Simulation summary

We ran r²SCAN+rVV10 and r²SCAN on orthorhombic ordered Mg₀.₅Cd₀.₅Se [Pmc2₁] (remark: signs depend on the cell's orientation) and found that its piezoelectric stress coefficient (e15) is 0.16 C/m², its piezoelectric stress coefficient (e24) is 0.16 C/m², its piezoelectric stress coefficient (e31) is 0.20 C/m², its piezoelectric stress coefficient (e32) is 0.19 C/m² and its piezoelectric stress coefficient (e33) is -0.37 C/m².

We ran r²SCAN on monoclinic BaNb₂N₄ [Cc] (remark: signs depend on the cell's orientation) and found that its piezoelectric stress coefficient (e31) is -0.08 C/m², its piezoelectric stress coefficient (e32) is -0.30 C/m², its piezoelectric stress coefficient (e33) is -0.97 C/m² and its piezoelectric stress coefficient (e35) is -0.12 C/m².

We ran r²SCAN+rVV10 and r²SCAN on monoclinic ordered YAgTe₁.₅Se₀.₅ [Cm] (remark: signs depend on the cell's orientation) and found that its piezoelectric stress coefficient (e11) is 0.18 C/m², its piezoelectric stress coefficient (e12) is -0.08 C/m², its piezoelectric stress coefficient (e13) is -0.04 C/m², its piezoelectric stress coefficient (e15) is -0.02 C/m², its piezoelectric stress coefficient (e24) is -0.10 C/m² and its piezoelectric stress coefficient (e26) is -0.07 C/m².

We ran r²SCAN on monoclinic Ag₂CdSiTeS₃ [Cm] (remark: signs depend on the cell's orientation) and found that its piezoelectric stress coefficient (e31) is 0.20 C/m², its piezoelectric stress coefficient (e32) is -0.24 C/m², its piezoelectric stress coefficient (e33) is -0.04 C/m² and its piezoelectric stress coefficient (e35) is -0.01 C/m².